First-principles data

Q: What does r2SCAN meta-GGA give for the Zn₄O₃S(102) surface [I4̄2m] (Zn-terminated, with Zn₂O₃S beneath)?
A: The isotropic surface stress f (tensile positive) is -0.3 N/m.

Q: What does r2SCAN+U give for BaPuCl₆ [R3̄]?
A: The Pu magnetic moment is 3.87 Bohr magnetons.